GaBP2 in R3m, no. 160 by DFT (LDA) → cell volume V (hexagonal axes) 186.6 Å³, number of atoms in the cell 12, volume per atom 15.55 Å³
silica in I41/amd, no. 141 by DFT (LDA) → cell volume V 101.2 Å³, number of formula units Z 4
hafnium nitride in P63/mmc, no. 194 by PET-MAD-S 1.6 (machine-learned potential) → cell volume V 45.99 Å³, number of atoms in the cell 4, volume per atom 11.50 Å³
Na2LiPt3 in P63/mmc, no. 194 by DFT-r2SCAN → cell volume V 207.0 Å³, number of atoms in the cell 12
Ca3CdZn2N2As2 in Pm, no. 6 by DFT-HSE06 → cell volume V 189.3 Å³, number of atoms in the cell 10
Mg2SnTiO6 in Pmm2 by DFT-PBE → cell volume V 137.7 Å³, number of atoms in the cell 10, volume per atom 13.77 Å³
anatase titanium dioxide by PET-MAD-S 1.6+D3(BJ) (machine-learned potential) → cell volume V 134.9 Å³, number of atoms in the cell 12, volume per atom 11.24 Å³
LaMg2PtSn in I4mm, no. 107 by DFT-r2SCAN → cell volume V (Z = 2) 239.1 Å³
LiPaN2 in I41/amd, no. 141 by optB86b-vdW → cell volume V 222.6 Å³, number of formula units Z 4
antiperovskite K3OCl by PBEsol+D3(BJ) → cell volume V (Z = 1) 125.6 Å³, volume per atom 25.12 Å³
CrMnAl in I4mm, no. 107 by MACE-MPA-0 (machine-learned potential) → cell volume V (Z = 2) 73.10 Å³
Y4N3 in R-3m, no. 166 by DFT-PBEsol → cell volume V (hexagonal axes) 354.7 Å³, number of formula units Z 3
Ga2AlS3Cl3 in Pc by DFT-PBE → cell volume V 518.8 Å³, number of atoms in the cell 18, volume per atom 28.82 Å³
Ti4SnSe8 in R-3m, no. 166 by DFT-r2SCAN → cell volume V (hexagonal axes) 955.9 Å³, number of atoms in the cell 39
orthorhombic calcium ferrate(IV) by DFT-r2SCAN → cell volume V (20 atoms) 210.8 Å³
Ta4Mo in R-3m, no. 166 by DFT-HSE06 → cell volume V (hexagonal axes) 262.4 Å³, number of formula units Z 3
lithium hexafluorotantalate in P42/mcm, no. 132 by SG4 → cell volume V 199.8 Å³, number of atoms in the cell 16
ZnCdCu4O6 in Cm, no. 8 by DFT-PBEsol → cell volume V 275.3 Å³, number of formula units Z 2
Li2ZnF4 in P4122, no. 91 by DFT-r2SCAN → cell volume V (Z = 4) 286.7 Å³
RbCdIrBr4Cl2 in C2, no. 5 by DFT-HSE06 → cell volume V 602.4 Å³, number of atoms in the cell 18
Cu3SeF2 in Immm, no. 71 by HISS → cell volume V (12 atoms) 163.8 Å³
TaMoN2 in Pmm2, no. 25 by DFT-r2SCAN → cell volume V (4 atoms) 41.74 Å³, volume per atom 10.43 Å³
Mg2Ir3Zn6 in C2/m by DFT-r2SCAN → cell volume V (22 atoms) 312.7 Å³, volume per atom 14.21 Å³
Sr3MgZr4(AsO4)8 in Cm by DFT-PBEsol → cell volume V 1396 Å³, number of formula units Z 2
Nb2CSb MAX phase by DFT-PBEsol → cell volume V 124.1 Å³, number of atoms in the cell 8
Nb3Ru5Ni4 in Pmmm by r2SCAN+rVV10 → cell volume V 159.9 Å³, number of atoms in the cell 12
lead(IV) sulfide in I4/mcm, no. 140 by DFT-PBEsol → cell volume V (Z = 4) 275.0 Å³
SnCdS2 in P4/mmm, no. 123 by DFT-PBEsol → cell volume V (4 atoms) 86.23 Å³
beta-nickel monoaluminide by PET-OMat-S (machine-learned potential) → cell volume V 24.03 Å³, number of atoms in the cell 2, volume per atom 12.02 Å³
ScRh6GeP3 in P-6, no. 174 by DFT-r2SCAN → cell volume V (11 atoms) 158.2 Å³
FePdNi in C2/m, no. 12 by DFT-HSE06 (remark: doubtful: it relaxed to a cell whose proportions differ from the given one's by over 8%) → cell volume V 158.4 Å³, number of formula units Z 4, volume per atom 13.20 Å³
InBN2 in R3m by DFT-PBE → cell volume V (hexagonal axes) 129.2 Å³, number of formula units Z 3